Calculated properties

Within PBEsol, ScAgSi [P-62m] is found to have a unit cell volume of 154.4 Å³, a number of formula units Z of 3 and a volume per atom of 17.15 Å³. BaAg₂SnSSe₃ [Cm] was studied in MACE-MPA-0 (machine-learned potential), where its unit cell volume (16 atoms) equals 447.9 Å³. Ba₂MnUO₆ [Fm-3m] was studied in r2SCAN+U, where its cell volume V equals 610.8 Å³ and its number of formula units Z equals 4. Within r²SCAN, Li₂Cu₅S₅ [P6₃/mmc] is found to have a volume of the conventional unit cell (Z = 2) of 382.6 Å³.